{"compound": "tetragonal yttrium oxyfluoride(101) surface", "system": "OF termination above Y", "method": "r²SCAN", "E_surf [J m-2]": 0.82}
{"compound": "α-silicon nitride(101̄1) surface", "lab value": "Si3N4 (phase not stated): mean surface energy 1.8 J/m² (clean powder)", "method": "r2SCAN+rVV10", "remark": "may be polar", "E_surf [J m-2]": 3.21}
{"compound": "Sr3WO6", "space_group": "P21/c", "system": "(101) surface", "method": "r²SCAN", "E_surf [J m-2]": 1.03}
{"compound": "SnK₂Br₄(110) surface", "space_group": "C2/m, No. 12", "system": "8.1 Å film", "method": "HSE", "E_surf [J m-2]": 0.07}
{"compound": "Mg₄TeSe₃(331) surface", "space_group": "P4̄3m, No. 215", "method": "r2SCAN+rVV10", "E_surf [J m-2]": 0.70}
{"compound": "Mg₂TeO₅(101̄) surface", "space_group": "C2/c, No. 15", "method": "r²SCAN", "E_surf [J m-2]": 1.16}
{"compound": "Co4Ga3Ge", "space_group": "R3", "system": "(11-20) surface", "method": "r²SCAN", "E_surf [J m-2]": 1.72}
{"compound": "Ni₈W(001) surface", "space_group": "I4/mmm, No. 139", "system": "5.3 Å film", "method": "r²SCAN", "E_surf [J m-2]": 2.82}
{"compound": "Pb4TiO6", "space_group": "Cc", "system": "(010) surface", "method": "r²SCAN", "E_surf [J m-2]": 0.36}
{"compound": "PdMn₄(100) surface", "space_group": "I4/m, No. 87", "method": "r²SCAN", "E_surf [J m-2]": 1.66}
{"compound": "α-gadolinium molybdate(110) surface", "method": "r2SCAN+U", "E_surf [J m-2]": 0.63}
{"compound": "iron tetraboride (FeB₄)", "space_group": "P6₃/mmc, No. 194", "system": "(101̄0) facet, 7.4 Å film", "method": "PET-OMat-S (machine-learned potential)", "E_surf [J m-2]": 2.14}
{"compound": "Al₉Ni₃Y(0001) surface", "space_group": "R32, No. 155", "system": "half a plane of Al termination above 3 Al and 3 Ni", "method": "r²SCAN", "E_surf [J m-2]": 1.59}
{"compound": "MoTbO₄F(001) surface", "space_group": "P2₁/c, No. 14", "system": "O termination above F (out of OF), O (out of OF) and Mo", "method": "r²SCAN", "E_surf [J m-2]": 0.66}
{"compound": "Hg2CdSe3", "space_group": "Cc", "system": "(010) surface", "method": "r2SCAN+rVV10", "remark": "perhaps lowered by a distortion", "E_surf [J m-2]": 0.37}
{"compound": "In₂ZnPdPt₂Hf₃(010) surface", "space_group": "Amm2, No. 38", "system": "6.4 Å film", "method": "r2SCAN+SOC", "remark": "doubtful: it includes the strain energy of another functional's geometry", "E_surf [J m-2]": 1.78}
{"compound": "ZnCaF₄(213) surface", "space_group": "I4₁/a, No. 88", "method": "r²SCAN", "E_surf [J m-2]": 0.65}
{"compound": "thorium digermanide (ThGe₂)", "space_group": "Cmmm, No. 65", "system": "(100) facet", "method": "r2SCAN+rVV10", "E_surf [J m-2]": 1.31}
{"compound": "Hf₂MgN₃(001) surface", "space_group": "Immm, No. 71", "method": "r²SCAN", "E_surf [J m-2]": 1.52}
{"compound": "FeMnBaF₇(100) surface", "space_group": "P2₁/c, No. 14", "method": "r2SCAN+U", "E_surf [J m-2]": 0.53}
{"compound": "HfZnO₃(011̄5) surface", "space_group": "R3̄c, No. 167", "method": "r²SCAN", "E_surf [J m-2]": 1.41}
{"compound": "AlGa₄As₄Sb(112̄0) surface", "space_group": "R3m, No. 160", "system": "6.1 Å film", "method": "r²SCAN", "E_surf [J m-2]": 0.71}
{"compound": "InMgCsAs₂(010) surface", "space_group": "C2/m, No. 12", "system": "4.4 Å film", "method": "MS0", "remark": "doubtful: it includes the strain energy of another functional's geometry", "E_surf [J m-2]": 0.41}
{"compound": "SnCd₁₅Ge₈Si₈P₃₂(201) surface", "space_group": "P4̄, No. 81", "method": "r²SCAN", "remark": "may be polar", "E_surf [J m-2]": 0.79}